Calculated properties

Calculations on MnCo5 (Cmmm) with r2SCAN yield an energy above the convex hull of 0.0 meV per atom, a crystal binding energy relative to isolated atoms of 4.55 eV/atom, a DOS at the Fermi level of 0.77 per eV per atom, a band value of the electronic specific heat coefficient of 10.92 mJ/(mol K²) and a ρ of 8.53 g cm⁻³.
With r²SCAN, harmonic, we obtain for matlockite PbClF an upper-to-lower edge frequency ratio of the lowest phonon band gap (r2SCAN, 1 if no gap) of 1, a r2SCAN zero-point vibrational energy of 25.7 meV per atom and an entropy of lattice vibrations at 298 K at the r2SCAN level of 119.4 J/(mol K). In the lab, it shows a standard entropy of 121.75 J/(mol K).
With r2SCAN, we obtain for Fe3C-type Pd3Si an energy above the convex hull of 0.0 meV per atom, a crystal binding energy relative to isolated atoms of 4.85 eV/atom, a DOS at the Fermi level of 0.20 per eV per atom, a band value of the electronic specific heat coefficient of 1.92 mJ/(mol K²) and a ρ of 9.94 g cm⁻³. Experimentally, it has a density of 10.12 g/cm³ (Fe3C type).
With r2SCAN, we obtain for ScAu5Zn4 (P4/mmm, tetragonal) an energy above the convex hull of 46 meV per atom, a crystal binding energy relative to isolated atoms of 3.07 eV/atom, a DOS at the Fermi level of 0.30 per eV per atom, a band value of the electronic specific heat coefficient of 7.0 mJ/(mol K²), a ρ of 13.13 g cm⁻³ and a heat of formation with spin-orbit effects included of -0.379 eV/atom.
With r2SCAN, we obtain for Zr2Be2Al (P4/mbm, tetragonal) an energy above the convex hull of 0.0 meV per atom, a crystal binding energy relative to isolated atoms of 4.88 eV/atom, a DOS at the Fermi level of 0.53 per eV per atom, a band value of the electronic specific heat coefficient of 6.20 mJ/(mol K²) and a ρ of 4.77 g cm⁻³.
Calculations on Cu2CoSn (F-43m, cubic) (same cell size and shape as Au2CoSn) with PBEsol+DMFT yield a γel of 145.04 mJ/(mol K²).
With PBEsol+DMFT, we obtain for a (0001)-oriented film of CrCo3 (thickness ≈ 8 Å, Ir substituted for the outermost Co) a γel of 18.340 mJ/(mol K²).
With r²SCAN+rVV10, we obtain for Sr4Bi2N (Cmmm, orthorhombic) an energy above the convex hull of 104 meV per atom, a crystal binding energy relative to isolated atoms of 3.51 eV/atom, a DOS at the Fermi level of 0.54 per eV per atom, a band value of the electronic specific heat coefficient of 8.89 mJ/(mol K²), a ρ of 6.09 g cm⁻³ and a heat of formation with spin-orbit effects included of -0.992 eV/atom.
Calculations on Pd7Se2 (P21/c) with r2SCAN yield a lattice vibrational entropy at 50 K of 55.8 J/(mol K), a lattice vibrational entropy at 100 K of 150.3 J/(mol K), a lattice vibrational entropy at 200 K of 283.5 J/(mol K), a lattice vibrational entropy at 298 K of 369.0 J/(mol K), a lattice vibrational entropy at 600 K of 522.9 J/(mol K) and a lattice vibrational entropy at 1000 K of 637.2 J/(mol K).
Calculations on AgZn6Al5 (C2/m, monoclinic) with r2SCAN yield an energy above the convex hull of 47 meV per atom, a crystal binding energy relative to isolated atoms of 2.44 eV/atom, a DOS at the Fermi level of 0.27 per eV per atom, a band value of the electronic specific heat coefficient of 7.7 mJ/(mol K²) and a ρ of 5.72 g cm⁻³.
Calculations on Tb2Ni2Sn (P4/mbm, tetragonal) with r2SCAN (remark: 4f levels left out) yield an energy above the convex hull of 21 meV per atom, a DOS at the Fermi level of 0.55 per eV per atom, a band value of the electronic specific heat coefficient of 6.45 mJ/(mol K²), a ρ of 9.33 g cm⁻³ and a heat of formation with spin-orbit effects included of -0.596 eV/atom.
Calculations on TiFe4Zn (F-43m, cubic) with PBEsol+DMFT yield a γel of 70.62 mJ/(mol K²).
Calculations on BaRh6B4 (P6/mmm, hexagonal) with r2SCAN yield an energy above the convex hull of 56 meV per atom, a crystal binding energy relative to isolated atoms of 5.83 eV/atom, a DOS at the Fermi level of 0.26 per eV per atom, a band value of the electronic specific heat coefficient of 6.7 mJ/(mol K²) and a ρ of 8.38 g cm⁻³.
Calculations on YPtGe (Pnma, orthorhombic) with r2SCAN yield a lattice vibrational entropy at 50 K of 14.4 J/(mol K), a lattice vibrational entropy at 100 K of 44.1 J/(mol K), a lattice vibrational entropy at 200 K of 87.6 J/(mol K), a lattice vibrational entropy at 298 K of 115.8 J/(mol K), a lattice vibrational entropy at 600 K of 167.1 J/(mol K) and a lattice vibrational entropy at 1000 K of 204.9 J/(mol K).
Calculations on Ag2MnAuBr6 (R3, rhombohedral) with r²SCAN+U+rVV10 yield an energy above the convex hull of 86 meV per atom, a DOS at the Fermi level of 0.65 per eV per atom, a band value of the electronic specific heat coefficient of 15.3 mJ/(mol K²), a ρ of 5.99 g cm⁻³ and a heat of formation with spin-orbit effects included of -0.519 eV/atom.
With r2SCAN, we obtain for Mn4Pd4Pt5 (I4/m, tetragonal) an energy above the convex hull of 19 meV per atom, a crystal binding energy relative to isolated atoms of 4.93 eV/atom, a DOS at the Fermi level of 0.55 per eV per atom, a band value of the electronic specific heat coefficient of 16.8 mJ/(mol K²), a ρ of 13.89 g cm⁻³ and a heat of formation with spin-orbit effects included of -0.477 eV/atom.